formula  space group  method  result
triclinic Hg3Cd3S4Se2  No. 1  PET-OMat-S (machine-learned potential)  unit cell volume 333.2 Å³; number of atoms in the cell 12
rhombohedral potassium fluoride (KF2)  No. 166  WC  volume of the unit cell (hexagonal axes) 371.9 Å³; number of atoms in the cell 18; volume per atom 20.66 Å³
triclinic intermetallic AuCu2In4  No. 2  MACE-MPA-0 (machine-learned potential)  unit cell volume (7 atoms) 146.3 Å³; volume per atom 20.89 Å³
In4PAs3  P-4m2  DFT (r2SCAN)  unit-cell volume 222.2 Å³; number of atoms in the cell 8